Computed values

r2SCAN+rVV10 run on ThSbAs (space group P4/nmm) finished: volume of the unit cell (6 atoms) = 158.5 Å³
r2SCAN run on BaNi₃Ag₂ (space group P6/mmm) finished: volume of the unit cell (6 atoms) = 106.5 Å³